Calculated properties

We ran r2SCAN on Rh3Sc2Si5 (C2/c) and found that its E_hull is 12 meV atom⁻¹, its cohesive energy (E_coh) is 5.69 eV per atom, its DOS at the Fermi level is 0.34 per eV per atom, its γ_band is 7.9 mJ/(mol K²) and its density is 5.82 g/cm3.
When AuPt2Ni (P4mm) is calculated with r2SCAN, the E_hull is 83 meV atom⁻¹, the cohesive energy (E_coh) is 4.87 eV per atom, the DOS at the Fermi level is 0.76 per eV per atom, the γ_band is 7.16 mJ/(mol K²), the density is 18.22 g/cm3 and the energy of formation including the spin-orbit interaction is -0.011 eV per atom.
When SnPt2Y6 (Immm) is calculated with r2SCAN, the E_hull is 64 meV atom⁻¹, the cohesive energy (E_coh) is 5.23 eV per atom, the DOS at the Fermi level is 0.70 per eV per atom, the γ_band is 14.85 mJ/(mol K²), the density is 7.12 g/cm3 and the energy of formation including the spin-orbit interaction is -0.856 eV per atom.
We ran r2SCAN on V2Ni (P42/mnm) and found that its E_hull is 2 meV atom⁻¹, its cohesive energy (E_coh) is 4.85 eV per atom, its DOS at the Fermi level is 1.03 per eV per atom, its γ_band is 7.29 mJ/(mol K²) and its density is 7.29 g/cm3.
When Y2GaSi (Amm2) is calculated with r2SCAN, the E_hull is 0.0 meV atom⁻¹, the cohesive energy (E_coh) is 4.80 eV per atom, the DOS at the Fermi level is 0.33 per eV per atom, the γ_band is 3.12 mJ/(mol K²) and the density is 5.02 g/cm3.
When IrFeHf2 (P4/mmm) is calculated with r2SCAN, the E_hull is 54 meV atom⁻¹, the cohesive energy (E_coh) is 6.74 eV per atom, the DOS at the Fermi level is 0.44 per eV per atom, the γ_band is 4.16 mJ/(mol K²), the density is 15.17 g/cm3 and the energy of formation including the spin-orbit interaction is -0.617 eV per atom.
We ran r2SCAN on La2Pt8Sn (Amm2) and found that its E_hull is 27 meV atom⁻¹, its cohesive energy (E_coh) is 6.01 eV per atom, its DOS at the Fermi level is 0.47 per eV per atom, its γ_band is 12.1 mJ/(mol K²), its density is 14.85 g/cm3 and its energy of formation including the spin-orbit interaction is -0.834 eV per atom.
When Ga4Fe3V9 (Pm) is calculated with r2SCAN, the E_hull is 44 meV atom⁻¹, the cohesive energy (E_coh) is 4.41 eV per atom, the DOS at the Fermi level is 0.63 per eV per atom, the γ_band is 23.8 mJ/(mol K²) and the density is 7.24 g/cm3.